Computed values

## Rb2PtH6 (Fm-3m)
DFT (r2SCAN) results
E(VB) − E(VB−1): 0.00 eV

## C10H6N2S3 (P21)
r2SCAN+rVV10 results
E(VB) − E(VB−1): 0.00 eV

## Pb3SnTe4 (P4/mmm)
r2SCAN+rVV10 results
E(VB) − E(VB−1): 0.42 eV

## LaCuHf2N4 (Cmcm)
DFT (r2SCAN) results
E(VB) − E(VB−1): 0.02 eV